C7H6CuIN4 (C2) was studied in r2SCAN+rVV10, where its ⟨q_Bader⟩(Cu) equals 0.58 e, its ⟨q_Bader⟩(C) equals 0.51 e, its ⟨q_Bader⟩(N) equals -1.08 e, its ⟨q_Bader⟩(H) equals 0.12 e and its ⟨q_Bader⟩(I) equals -0.56 e.

Within r2SCAN meta-GGA, Y15NiSe16S16 (P1) (remark: the magnetic order is undecided) is found to have a magnetization M of 0.02 μB per atom.

the GaAlTe3 (010) surface (Cc, no. 9) (terminated by AlTe2 over Te) was studied in r2SCAN+rVV10, where its surface energy per unit area equals 0.47 J/m².

Within r2SCAN with HSE06 band edges, K_Ba in BaLa2ZnO5 (I4/mcm, no. 140) is found to have an emission FWHM at 300 K for electron capture in charge state 0 of 0.56 eV.

SrEr2Se4 (Pnma, no. 62) was studied in r2SCAN+rVV10, where its energy spacing of the two uppermost valence bands equals 0.06 eV.

Within r2SCAN + SOC, electrons as charge carriers in SrBiGaO4 (Cmcm, no. 63) is found to have a thermopower at 300 K for a doping level of 1e+18 cm⁻³ of -452 uV/K, a thermopower at 300 K for a doping level of 1e+19 cm⁻³ of -258 uV/K, a thermopower at 300 K for a doping level of 1e+20 cm⁻³ of -97 uV/K and a thermopower at 300 K for a doping level of 1e+21 cm⁻³ of -29 uV/K.

the MgCo6AsP3 (011) surface (Amm2, no. 38) (terminated by half a layer of AsP over Co) was studied in r2SCAN meta-GGA, where its mean surface energy γ equals 1.71 J/m² and its average tensile surface stress (τ11 + τ22)/2 equals 2.1 N/m.

Sr3Pt8Au (R3m, no. 160) was studied in r2SCAN meta-GGA, where its computed Eg (with SOC) equals 0.00 eV.